{"formula": "CsNaTl2Cl6", "sg": "R3", "xc": "r²SCAN+rVV10", "ΔEf [eV atom⁻¹]": -1.56}
{"formula": "ScIrInAl4 intermetallic", "sg": "P4/mmm, tetragonal", "xc": "r2SCAN", "ΔEf [eV atom⁻¹]": -0.66}
{"formula": "SrCaAl intermetallic", "sg": "Pnma, orthorhombic", "xc": "r2SCAN", "ΔEf [eV atom⁻¹]": -0.14}
{"formula": "potassium strontium tungsten oxide (K2SrWO5)", "sg": "P4/nmm, tetragonal", "xc": "r2SCAN", "ΔEf [eV atom⁻¹]": -2.46}
{"formula": "NiCuSn2 intermetallic", "sg": "P-3m1, trigonal", "xc": "PBE", "ΔEf [eV atom⁻¹]": -0.15}
{"formula": "cesium uranium titanium selenide (Cs2UTiSe6)", "sg": "P-3m1, trigonal", "xc": "r2SCAN", "ΔEf [eV atom⁻¹]": -1.37}
{"formula": "zinc beryllium sulfide (ZnBe4S5)", "sg": "Cm, monoclinic", "xc": "HSE06", "ΔEf [eV atom⁻¹]": -1.13}
{"formula": "UMn2BiN", "sg": "P21/m", "xc": "r²SCAN+rVV10", "ΔEf [eV atom⁻¹]": -0.64}